DFT results

When AlGa5N6 (C222) is calculated with PBEsol, the min. optical phonon freq. at Γ (imag. as negative) is 170.7 1/cm, the mean clamped-ion dielectric constant is 5.699, the κ_l,avg (300 K) is 108.1 W m⁻¹ K⁻¹, the mean κ_lat of the monoisotopic crystal at room temperature is 118.4 W m⁻¹ K⁻¹ and the static refractive index n(0) averaged over directions is 2.387. We ran PBEsol on ordered Si0.5Ge0.125Sn0.375 (Pmm2) (under 0.5 GPa pressure) and found that its min. optical phonon freq. at Γ (imag. as negative) is 60.09 1/cm. We ran HSE06 on ordered Ga0.6Al0.4As0.2Sb0.8 (Imm2) (under uniaxial strain of -1.5% in the [010] direction) and found that its min. optical phonon freq. at Γ (imag. as negative) is 48.90 1/cm. We ran r2SCAN on Cu2Sb-type MnAlGe (P4/nmm) (-2% uniaxial strain along [001]) and found that its min. optical phonon freq. at Γ (imag. as negative) is 124.5 1/cm.